Task: estimate the r2SCANh result for B2MnO8Si2 [Pnma].
Answer: r²SCANh bandgap E_g 5.87 eV and E_g,dir − E_g (r2SCANh) 0.00 eV